Within AM05, Ag₃Ni₅ (space group Pmm2, No. 25) (remark: another spin order may be lower) is found to have a magnetic moment of 2.35 μB per formula unit.

Within r²SCAN, Fe₄Li₃Se₄ (space group Cmm2, No. 35) is found to have a magnetic moment of 0.00 μB per formula unit.

rhombohedral NdOF (space group R-3m, No. 166) was studied in HSE06 (remark: other calculations of this phase find no net moment), where its magnetic moment equals 3.0 μB per formula unit.

Al₇Zn₈GeSiP₇S₈ (space group Cm, No. 8) was studied in r2SCANh, where its magnetic moment equals 0.00 μB per formula unit.

Within r²SCAN, Be₃EuO₄ (space group P-62c, No. 190) is found to have a magnetic moment of 7.00 μB per formula unit.

Within r2SCAN+rVV10, RbSbTe₂ (space group C2/c, No. 15) is found to have a magnetic moment of 0.00 μB per formula unit.

Within HSE06, VMgAgO₄ (space group Pnma, No. 62) is found to have a magnetic moment of 0.00 μB per formula unit.

Within r²SCAN, SnZn₈Mg₆₃N₄₈ (space group P1, No. 1) is found to have a magnetic moment of 0.00 μB per formula unit.

HgAg₂GeSeS₃ (space group Cm, No. 8) was studied in r²SCAN, where its magnetic moment equals 0.00 μB per formula unit.

AcI2 (space group I4/mmm) was studied in rev-vdW-DF2, where its magnetic moment equals 0.00 μB per formula unit.

MgCuLaSe₃ (space group Cmcm, No. 63) was studied in r2SCAN+rVV10, where its magnetic moment equals 0.00 μB per formula unit.

Ga₂SbAs₃ (space group Cm, No. 8) was studied in r2SCAN+rVV10, where its magnetic moment equals 0.00 μB per formula unit.

Within r2SCAN+rVV10, CdHg₂Br₆ (space group C222, No. 21) is found to have a magnetic moment of 0.00 μB per formula unit.

FeCuMg₂O₃Se (space group P4/nmm, No. 129) was studied in HSE06 (remark: another spin order may be lower), where its magnetic moment equals 5.00 μB per formula unit.

Al₄Be₂Fe (space group Cmcm, No. 63) was studied in r²SCAN, where its magnetic moment equals 0.00 μB per formula unit.

Within r²SCAN, Sc₂Sr₂BaLi₂O₅Te₂ (space group I4/mmm, No. 139) is found to have a magnetic moment of 0.00 μB per formula unit.